Calculated properties

formula; space group; method; result
Ta₅Mn₄Rh; P4/mmm; r2SCAN meta-GGA; mean Rh spin moment together with the spin it induces in its surroundings 0.76 μ_B
CsKNiI₄; P2₁/m; r2SCAN+U+rVV10; mean Ni spin moment together with the spin it induces in its surroundings 2 μ_B
Ba₄Nd₂Cu₂O₉; P4̄n2; r2SCAN meta-GGA; mean Cu spin moment together with the spin it induces in its surroundings 0.67 μ_B
NaCrSi₂O₆; C2/c; r2SCAN+U; mean Cr spin moment together with the spin it induces in its surroundings 3 μ_B